Within r2SCAN, Ag3ZnCr8Se16 [R3m] is found to have an occupation n_4d per Ag atom of 9.7, a barycentre of the filled part of the Ag 4d band referenced to the Fermi energy of -3.82 eV, an occupation n_3d per Zn atom of 10, a barycentre of the filled part of the Zn 3d band referenced to the Fermi energy of -6.96 eV, an occupation n_3d per Cr atom of 4.7 and a barycentre of the filled part of the Cr 3d band referenced to the Fermi energy of -2.01 eV.
Within r2SCAN, Li2SrNbF8 [I-4] is found to have an occupation n_4d per Nb atom of 2.5, a VBM-referenced center of mass of the occupied Nb 4d partial DOS of -5.35 eV, an occupation n_2p per F atom of 5.7 and a VBM-referenced center of mass of the occupied F 2p partial DOS of -6.08 eV.
C₈H₁₆Br₂CuN₈O₂ [P2₁/c, monoclinic] was studied in r2SCAN+rVV10, where its occupation n_2p per N atom equals 2.8, its VBM-referenced center of mass of the occupied N 2p partial DOS equals -5.10 eV, its occupation n_1s per H atom equals 0.7, its VBM-referenced center of mass of the occupied H 1s partial DOS equals -5.75 eV, its occupation n_4p per Br atom equals 5.6 and its VBM-referenced center of mass of the occupied Br 4p partial DOS equals -1.10 eV.
Sc₂IrPtIn₄ [Amm2, orthorhombic] was studied in r2SCAN, where its occupation n_5s per In atom equals 1.1, its barycentre of the filled part of the In 5s band referenced to the Fermi energy equals -6.14 eV, its occupation n_5p per In atom equals 2.3 and its barycentre of the filled part of the In 5p band referenced to the Fermi energy equals -3.36 eV.
MgTiV(PO₄)₃ [Cc, monoclinic] was studied in r2SCAN+U, where its occupation n_2p per O atom equals 5.1 and its VBM-referenced center of mass of the occupied O 2p partial DOS equals -4.89 eV.
PaGeMoO₆ [P3̄1c, trigonal] was studied in r2SCAN+U, where its occupation n_6d per Pa atom equals 1.5, its VBM-referenced center of mass of the occupied Pa 6d partial DOS equals -4.50 eV, its occupation n_5f per Pa atom equals 1.5, its VBM-referenced center of mass of the occupied Pa 5f partial DOS equals -2.78 eV, its occupation n_4s per Ge atom equals 0.6 and its VBM-referenced center of mass of the occupied Ge 4s partial DOS equals -8.66 eV.
Ir [P6₃/mmc, hexagonal] was studied in r2SCAN, where its occupation n_5d per Ir atom equals 7.8 and its barycentre of the filled part of the Ir 5d band referenced to the Fermi energy equals -4.05 eV.
Within r2SCAN+rVV10, YAlSe₃ [Pm, monoclinic] is found to have an occupation n_4d per Y atom of 1.8, an occupation n_3p per Al atom of 1.7, an occupation n_4p per Se atom of 4.6 and a VBM-referenced center of mass of the occupied Se 4p partial DOS of -1.98 eV.
Within r2SCAN+rVV10, GeClF [P1, triclinic] is found to have an occupation n_4s per Ge atom of 1.8, a VBM-referenced center of mass of the occupied Ge 4s partial DOS of -4.54 eV, an occupation n_4p per Ge atom of 1.1, a VBM-referenced center of mass of the occupied Ge 4p partial DOS of -2.93 eV, an occupation n_3p per Cl atom of 5.3 and a VBM-referenced center of mass of the occupied Cl 3p partial DOS of -2.01 eV.
LiTlPbF₆ [P312, trigonal] was studied in r2SCAN, where its occupation n_6s per Tl atom equals 0.6, its VBM-referenced center of mass of the occupied Tl 6s partial DOS equals -5.60 eV, its occupation n_6p per Tl atom equals 0.6, its VBM-referenced center of mass of the occupied Tl 6p partial DOS equals -3.52 eV, its occupation n_6s per Pb atom equals 1.9 and its VBM-referenced center of mass of the occupied Pb 6s partial DOS equals -4.30 eV.
Within r2SCAN, Sc₂RhIn [P4/mmm, tetragonal] is found to have an occupation n_3d per Sc atom of 1.8, a barycentre of the filled part of the Sc 3d band referenced to the Fermi energy of -2.37 eV, an occupation n_4d per Rh atom of 8.4, a barycentre of the filled part of the Rh 4d band referenced to the Fermi energy of -3.11 eV, an occupation n_5s per In atom of 1.2 and a barycentre of the filled part of the In 5s band referenced to the Fermi energy of -5.96 eV.
Within r2SCAN, Am₂O₂At [C2/m, monoclinic] is found to have an occupation n_6p per At atom of 5.1 and a barycentre of the filled part of the At 6p band referenced to the Fermi energy of -3.98 eV.
ordered Mg₀.₅Hg₀.₅O [R3̄m, rhombohedral] was studied in r2SCAN, where its occupation n_5d per Hg atom equals 9.6, its VBM-referenced center of mass of the occupied Hg 5d partial DOS equals -6.63 eV, its occupation n_2p per O atom equals 5.3 and its VBM-referenced center of mass of the occupied O 2p partial DOS equals -1.93 eV.
Ba4Pt9In13 [P-6m2] was studied in r2SCAN, where its occupation n_5p per In atom equals 2.1 and its barycentre of the filled part of the In 5p band referenced to the Fermi energy equals -3.27 eV.
BiAm₃O₃ [C2/m, monoclinic] was studied in r2SCAN, where its occupation n_6s per Bi atom equals 1.5, its barycentre of the filled part of the Bi 6s band referenced to the Fermi energy equals -10.50 eV, its occupation n_6p per Bi atom equals 3.4, its barycentre of the filled part of the Bi 6p band referenced to the Fermi energy equals -1.83 eV, its occupation n_6d per Am atom equals 1.4 and its barycentre of the filled part of the Am 6d band referenced to the Fermi energy equals -3.97 eV.
C11H14ClNOS [P21] was studied in r2SCAN+rVV10, where its occupation n_2p per C atom equals 2.9, its VBM-referenced center of mass of the occupied C 2p partial DOS equals -4.75 eV, its occupation n_1s per H atom equals 0.7, its VBM-referenced center of mass of the occupied H 1s partial DOS equals -4.97 eV, its occupation n_2p per O atom equals 4.8 and its VBM-referenced center of mass of the occupied O 2p partial DOS equals -2.80 eV.
RuPdAl₂ [P4/mmm, tetragonal] was studied in r2SCAN, where its occupation n_4d per Ru atom equals 7.7, its barycentre of the filled part of the Ru 4d band referenced to the Fermi energy equals -2.78 eV, its occupation n_4d per Pd atom equals 9.3, its barycentre of the filled part of the Pd 4d band referenced to the Fermi energy equals -4.62 eV, its occupation n_3p per Al atom equals 2.1 and its barycentre of the filled part of the Al 3p band referenced to the Fermi energy equals -4.61 eV.
Within r2SCAN, TiCuAg [P4/nmm, tetragonal] is found to have an occupation n_3d per Ti atom of 3.0, a barycentre of the filled part of the Ti 3d band referenced to the Fermi energy of -1.55 eV, an occupation n_3d per Cu atom of 9.7, a barycentre of the filled part of the Cu 3d band referenced to the Fermi energy of -3.19 eV, an occupation n_4d per Ag atom of 9.9 and a barycentre of the filled part of the Ag 4d band referenced to the Fermi energy of -4.88 eV.
Within r2SCAN, Fe₂RuGa [F4̄3m, cubic] is found to have an occupation n_3d per Fe atom of 6.7, a barycentre of the filled part of the Fe 3d band referenced to the Fermi energy of -2.69 eV, an occupation n_4d per Ru atom of 7.5, a barycentre of the filled part of the Ru 4d band referenced to the Fermi energy of -2.52 eV, an occupation n_4s per Ga atom of 1.2 and a barycentre of the filled part of the Ga 4s band referenced to the Fermi energy of -7.57 eV.
Ba₂CoCuN [P4/mmm, tetragonal] was studied in r2SCAN, where its occupation n_5p per Ba atom equals 6.0, its barycentre of the filled part of the Ba 5p band referenced to the Fermi energy equals -13.87 eV, its occupation n_3d per Co atom equals 7.6, its barycentre of the filled part of the Co 3d band referenced to the Fermi energy equals -2.38 eV, its occupation n_3d per Cu atom equals 9.9 and its barycentre of the filled part of the Cu 3d band referenced to the Fermi energy equals -2.82 eV.
Within r2SCAN, gamma-CuTi-type ZrAg is found to have an occupation n_4d per Zr atom of 3.1, a barycentre of the filled part of the Zr 4d band referenced to the Fermi energy of -1.44 eV, an occupation n_4d per Ag atom of 9.8 and a barycentre of the filled part of the Ag 4d band referenced to the Fermi energy of -4.99 eV.
Cs₂Cd(SeO₃)₂ [R3̄m, rhombohedral] was studied in r2SCAN, where its occupation n_5p per Cs atom equals 6.0, its VBM-referenced center of mass of the occupied Cs 5p partial DOS equals -6.46 eV, its occupation n_4d per Cd atom equals 10, its VBM-referenced center of mass of the occupied Cd 4d partial DOS equals -6.10 eV, its occupation n_4p per Se atom equals 2.2 and its VBM-referenced center of mass of the occupied Se 4p partial DOS equals -4.32 eV.
Within r2SCAN, Ba₃In₃Al₂ [Cmcm, orthorhombic] is found to have an occupation n_3p per Al atom of 2.5 and a barycentre of the filled part of the Al 3p band referenced to the Fermi energy of -2.08 eV.
Cs₄AmO₅ [I4, tetragonal] was studied in r2SCAN, where its occupation n_2p per O atom equals 4.8 and its VBM-referenced center of mass of the occupied O 2p partial DOS equals -2.12 eV.